First-principles data

Rb2CuCl7 in I4/mmm was studied in HSE06 hybrid DFT, where its calculated electronic band gap equals 1.72 eV.

Within HSE06 hybrid DFT, MgHfN2 in R-3m (ε = -1.5% along [0001], all other strain components zero) is found to have a calculated electronic band gap of 1.84 eV.